When Sn3Ge5 (P-43m) is calculated with LDA, the unit cell volume is 207.0 Å³ and the number of atoms in the cell is 8. When zinc-blende SiGe is calculated with PET-OMAD-S (machine-learned potential), the unit cell volume (8 atoms) is 169.6 Å³ and the volume per atom is 21.20 Å³. When HfZrW4 (F-43m) is calculated with HSE12s, the unit cell volume is 438.4 Å³ and the number of formula units Z is 4. We ran PBEsol on KMgP (P4/nmm) and found that its unit cell volume is 147.1 Å³ and its number of atoms in the cell is 6. We ran HSE06 on La2Al2TeSe3 (Pm) and found that its unit cell volume is 204.2 Å³ and its number of formula units Z is 1. When Cd3Se3O10 (P2_1) is calculated with PET-MAD-S 1.6 (machine-learned potential), the unit cell volume (32 atoms) is 458.5 Å³. When IrRh7 (Fm-3m) is calculated with HSE12, the unit cell volume is 431.4 Å³ and the number of formula units Z is 4. When Rb2KAg3As2 (R-3m) is calculated with r²SCAN+rVV10, the unit cell volume (hexagonal axes, Z = 3) is 689.3 Å³. When W2Ta (I4/mmm) is calculated with SevenNet-0 (machine-learned potential), the unit cell volume is 100.5 Å³ and the number of atoms in the cell is 6. We ran WC on Zn2Ge (Fm-3m) and found that its unit cell volume (Z = 4) is 210.0 Å³. When NiGe2O5 (P21/c) is calculated with r²SCAN+U, the unit cell volume (32 atoms) is 305.9 Å³ and the volume per atom is 9.560 Å³. When IrCo (R-3m) is calculated with PBE, the unit cell volume (hexagonal axes, Z = 3) is 77.69 Å³. When Zn2SnGeP4 (Pm) is calculated with PBEsol, the unit cell volume is 168.3 Å³ and the number of formula units Z is 1. We ran LDA on Se (selenium) (P3_121) and found that its unit cell volume (3 atoms) is 69.23 Å³. When Zn4STe3 (Pmm2) is calculated with r²SCAN+D3(BJ)-ATM, the unit cell volume (8 atoms) is 206.1 Å³ and the volume per atom is 25.76 Å³. We ran RPBE on wurtzite aluminum arsenide (P6_3mc) and found that its unit cell volume (Z = 2) is 96.97 Å³ and its volume per atom is 24.24 Å³. When V2WB6 (P6/mmm) is calculated with r²SCAN, the unit cell volume is 73.18 Å³, the number of atoms in the cell is 9 and the volume per atom is 8.131 Å³. When Sr2TiSnO6 (Pmm2) is calculated with rigid-ion Morse (force field) (remark: doubtful), the unit cell volume is 127.8 Å³ and the number of formula units Z is 1. We ran LDA on ZnAl2SiO6 (I4/m) and found that its unit cell volume (20 atoms) is 194.6 Å³ and its volume per atom is 9.732 Å³. When RbCaH2F (P4/mmm) is calculated with N12, the unit cell volume (5 atoms) is 88.29 Å³ and the volume per atom is 17.66 Å³. When V3B2 (P4/mbm) is calculated with r²SCAN, the unit cell volume (Z = 2) is 97.70 Å³. When ZrAl2Si (Pmma) is calculated with r²SCAN, the unit cell volume is 137.0 Å³ and the number of atoms in the cell is 8. We ran r²SCANh on HoCuSnCl6 (R3) and found that its unit cell volume (hexagonal axes, Z = 3) is 754.4 Å³. When Mg3SnTe4 (I-42m) is calculated with r²SCAN, the unit cell volume (16 atoms) is 585.7 Å³.